Ta2IrPd6 (C2/m) by DFT-r2SCAN => energy above the ground-state hull 82 meV/atom, atomization energy per atom 5.71 eV per atom, electronic density of states at the Fermi level N(E_F) 0.52 per eV per atom, bare linear specific-heat coefficient γ_b 11.07 mJ/(mol K²), density 14.42 g/cm3, formation enthalpy with spin-orbit coupling -0.411 eV per atom
CsCuHfS3 (Cmcm) by r2SCAN, harmonic => ratio of the frequencies just above and just below the lowest phonon gap in r2SCAN (1 for a gapless spectrum) 1, r2SCAN-calculated energy of zero-point motion 32.5 meV/atom, DFT (r2SCAN) vibrational entropy at T = 298 K 211.2 J/(mol K)
PtTiCuAl (P42/mmc) by PBEsol+DMFT => Sommerfeld constant 21.500 mJ/(mol K²)
ZnGa7 (Fm-3m) by DFT-r2SCAN => energy above the ground-state hull 135 meV/atom, atomization energy per atom 2.53 eV per atom, electronic density of states at the Fermi level N(E_F) 0.33 per eV per atom, bare linear specific-heat coefficient γ_b 6.32 mJ/(mol K²), density 6.61 g/cm3
Ni3RuPt (P-1) by DFT-r2SCAN => energy above the ground-state hull 104 meV/atom, atomization energy per atom 5.16 eV per atom, electronic density of states at the Fermi level N(E_F) 1.22 per eV per atom, bare linear specific-heat coefficient γ_b 14.40 mJ/(mol K²), density 12.76 g/cm3, formation enthalpy with spin-orbit coupling 0.031 eV per atom
Mg2CuAuBi2 (Pm) by DFT-r2SCAN => energy above the ground-state hull 45 meV/atom, atomization energy per atom 2.80 eV per atom, electronic density of states at the Fermi level N(E_F) 0.15 per eV per atom, bare linear specific-heat coefficient γ_b 2.16 mJ/(mol K²), density 8.75 g/cm3, formation enthalpy with spin-orbit coupling -0.228 eV per atom
WC-type hafnium monosulfide (HfS) by DFT-r2SCAN => energy above the ground-state hull 0.0 meV/atom, atomization energy per atom 6.35 eV per atom, electronic density of states at the Fermi level N(E_F) 0.06 per eV per atom, bare linear specific-heat coefficient γ_b 0.26 mJ/(mol K²), density 10.21 g/cm3, formation enthalpy with spin-orbit coupling -1.687 eV per atom
La2ZnInSe5 (Cmc21) by r2SCAN+rVV10 => energy above the ground-state hull 81 meV/atom, atomization energy per atom 4.48 eV per atom, electronic density of states at the Fermi level N(E_F) 0.37 per eV per atom, bare linear specific-heat coefficient γ_b 7.83 mJ/(mol K²), density 6.27 g/cm3
CuSc6Br10 (P-1) by r2SCAN+rVV10 => energy above the ground-state hull 0.0 meV/atom, atomization energy per atom 4.21 eV per atom, electronic density of states at the Fermi level N(E_F) 0.41 per eV per atom, bare linear specific-heat coefficient γ_b 16.5 mJ/(mol K²), density 4.27 g/cm3
CrMoAs2 (Pmc21), (0 1 0)-oriented surface, d_slab = 6.2 Å by PBEsol+DMFT => Sommerfeld constant 6.808 mJ/(mol K²)
Y2C2S (C2/c) by DFT-r2SCAN => energy above the ground-state hull 49 meV/atom, atomization energy per atom 6.47 eV per atom, electronic density of states at the Fermi level N(E_F) 0.25 per eV per atom, bare linear specific-heat coefficient γ_b 2.90 mJ/(mol K²), density 4.51 g/cm3
Fe4Pd7Pt (P-1) by DFT-r2SCAN => energy above the ground-state hull 63 meV/atom, atomization energy per atom 4.55 eV per atom, electronic density of states at the Fermi level N(E_F) 0.68 per eV per atom, bare linear specific-heat coefficient γ_b 19.3 mJ/(mol K²), density 11.3 g/cm3, formation enthalpy with spin-orbit coupling -0.124 eV per atom